DFT results

| compound | symmetry | method | computed band gap [eV] |
|---|---|---|---|
| ordered Mg₀.₈Zn₀.₂S₀.₈Te₀.₁Se₀.₁ | #8 | GW (G0W0 from PBEsol) | 2.8 |
| SrV2O6 | C2/m | r2SCAN meta-GGA | 2.8 |
| Sn₂Cr₂S₅ | #13 | r2SCAN+rVV10 | 0.8 |
| CGe₂Si₂ | #160 | HISS | 0.0 |